Computed values

Calculations on tetragonal O7W2Y2 (No. 88) with r2SCAN+U, with HSE06's ε∞ yield a wavenumber of the highest vibrational mode at the Brillouin zone center with TO–LO splitting of 763 cm⁻¹ and a highest principal index of refraction of 2.46.
With r2SCAN+U+rVV10, with HSE06's ε∞, we obtain for rhombohedral Mg2NiO6W (No. 146) a wavenumber of the highest vibrational mode at the Brillouin zone center with TO–LO splitting of 835 cm⁻¹ and a total bandwidth of hyperbolic dispersion of 279 cm⁻¹.